## monoclinic Hf6Ni2N (space group C2/m)
r²SCAN results
energy above hull: 15 meV/atom
cohesive energy: 6.50 eV/atom
states at Fermi level: 0.69 per eV per atom
unenhanced Sommerfeld coefficient: 14.58 mJ/(mol K²)
density: 12.88 g/cm³
formation energy with spin-orbit coupling: -0.701 eV/atom

## Zr4SnSe8 (space group R-3m)
r2SCAN+rVV10 results
energy above hull: 72 meV/atom
cohesive energy: 5.15 eV/atom
states at Fermi level: 0.39 per eV per atom
unenhanced Sommerfeld coefficient: 11.8 mJ/(mol K²)
density: 5.41 g/cm³
formation energy with spin-orbit coupling: -1.374 eV/atom

## SrSc4S6 (space group Cmcm)
r²SCAN results
energy above hull: 36 meV/atom
cohesive energy: 5.47 eV/atom
states at Fermi level: 0.40 per eV per atom
unenhanced Sommerfeld coefficient: 10.3 mJ/(mol K²)
density: 3.43 g/cm³

## orthorhombic Ag3AuZn3 (space group Cmmm)
r²SCAN results
energy above hull: 72 meV/atom
cohesive energy: 2.38 eV/atom
states at Fermi level: 0.26 per eV per atom
unenhanced Sommerfeld coefficient: 4.34 mJ/(mol K²)
density: 10.12 g/cm³
formation energy with spin-orbit coupling: -0.040 eV/atom

## orthorhombic Ag2HgGeTe2Se2 (space group Fmm2)
r2SCAN+rVV10 results
energy above hull: 43 meV/atom
cohesive energy: 2.83 eV/atom
states at Fermi level: 0.013 per eV per atom
unenhanced Sommerfeld coefficient: 0.24 mJ/(mol K²)
density: 6.49 g/cm³
formation energy with spin-orbit coupling: -0.141 eV/atom

## monoclinic In3BiSe (space group P21/m)
r2SCAN+rVV10 results
energy above hull: 61 meV/atom
cohesive energy: 2.85 eV/atom
states at Fermi level: 0.013 per eV per atom
unenhanced Sommerfeld coefficient: 0.15 mJ/(mol K²)
density: 7.01 g/cm³
formation energy with spin-orbit coupling: -0.207 eV/atom

## hexagonal Ti5BSb3 (space group P63/mcm)
r²SCAN results
energy above hull: 2 meV/atom
cohesive energy: 4.81 eV/atom
states at Fermi level: 0.37 per eV per atom
unenhanced Sommerfeld coefficient: 7.83 mJ/(mol K²)
density: 6.76 g/cm³
formation energy with spin-orbit coupling: -0.668 eV/atom

## monoclinic Mg5Zr (space group C2/m)
r²SCAN results
energy above hull: 42 meV/atom
cohesive energy: 2.34 eV/atom
states at Fermi level: 0.47 per eV per atom
unenhanced Sommerfeld coefficient: 6.66 mJ/(mol K²)
density: 2.63 g/cm³

## ScFe2B6 (space group Immm)
r²SCAN results
energy above hull: 73 meV/atom
cohesive energy: 6.02 eV/atom
states at Fermi level: 0.27 per eV per atom
unenhanced Sommerfeld coefficient: 5.67 mJ/(mol K²)
density: 4.83 g/cm³

## ScHf2NiIr2Al3 (space group Amm2)
r²SCAN results
energy above hull: 28 meV/atom
cohesive energy: 6.06 eV/atom
states at Fermi level: 0.49 per eV per atom
unenhanced Sommerfeld coefficient: 10.44 mJ/(mol K²)
density: 10.38 g/cm³
formation energy with spin-orbit coupling: -0.898 eV/atom

## monoclinic PuP2ClO8 (space group C2/m)
r²SCAN results
energy above hull: 134 meV/atom
cohesive energy: 5.00 eV/atom
states at Fermi level: 0.08 per eV per atom
unenhanced Sommerfeld coefficient: 2.3 mJ/(mol K²)
density: 3.69 g/cm³
formation energy with spin-orbit coupling: -2.177 eV/atom

## YZrGa6 (space group P4/mmm)
r²SCAN results
energy above hull: 41 meV/atom
cohesive energy: 3.87 eV/atom
states at Fermi level: 0.27 per eV per atom
unenhanced Sommerfeld coefficient: 5.20 mJ/(mol K²)
density: 6.88 g/cm³

## Ti2Cu4GaAl (space group P4/mmm)
r²SCAN results
energy above hull: 9 meV/atom
cohesive energy: 4.22 eV/atom
states at Fermi level: 0.39 per eV per atom
unenhanced Sommerfeld coefficient: 7.44 mJ/(mol K²)
density: 6.96 g/cm³

## cubic Hf3NbN (space group Pm-3m)
r²SCAN results
energy above hull: 67 meV/atom
cohesive energy: 6.84 eV/atom
states at Fermi level: 0.51 per eV per atom
unenhanced Sommerfeld coefficient: 6.05 mJ/(mol K²)
density: 12.14 g/cm³
formation energy with spin-orbit coupling: -0.778 eV/atom

## orthorhombic NbFeNiIr (space group Pmmm)
r²SCAN results
energy above hull: 54 meV/atom
cohesive energy: 6.03 eV/atom
states at Fermi level: 0.39 per eV per atom
unenhanced Sommerfeld coefficient: 3.72 mJ/(mol K²)
density: 12.39 g/cm³
formation energy with spin-orbit coupling: -0.314 eV/atom

## orthorhombic Ru5PtGa6 (space group Immm)
r²SCAN results
energy above hull: 0.0 meV/atom
cohesive energy: 4.94 eV/atom
states at Fermi level: 0.50 per eV per atom
unenhanced Sommerfeld coefficient: 14.2 mJ/(mol K²)
density: 11.38 g/cm³
formation energy with spin-orbit coupling: -0.412 eV/atom